wolframite InTaO4 [P2/c] / r²SCAN / calculated least direct gap with spin-orbit coupling 4.44 eV
LaSr₂LiTe₄ [P2/m] / r2SCAN+rVV10 / calculated least direct gap with spin-orbit coupling 1.08 eV
antiperovskite AuRb₃O / r2SCAN+rVV10 / calculated least direct gap with spin-orbit coupling 0.22 eV
TaSr₃P₃O [Pnma] / r2SCAN+rVV10 / calculated least direct gap with spin-orbit coupling 1.62 eV
HfTlNaF₆ [P-31c] / r²SCAN / calculated least direct gap with spin-orbit coupling 5.65 eV
TaAlCd₂O₆ [P2₁/c] / r²SCAN / calculated least direct gap with spin-orbit coupling 3.13 eV
NaTaCl6 [P21/c] / r2SCAN+rVV10 / calculated least direct gap with spin-orbit coupling 3.13 eV
TlLiRbF₅ [C2/c] / r²SCAN / calculated least direct gap with spin-orbit coupling 3.93 eV
Pb2Cd(BO3)2 [C2/m] / r²SCAN / calculated least direct gap with spin-orbit coupling 2.89 eV
Na₂SHI [P2₁/m] / r²SCAN / calculated least direct gap with spin-orbit coupling 3.95 eV
SnYCsCl₆ [P312] / r2SCAN+rVV10 / calculated least direct gap with spin-orbit coupling 3.98 eV
Ba₄Te₂SeS [P2/m] / r2SCAN+rVV10 / calculated least direct gap with spin-orbit coupling 1.68 eV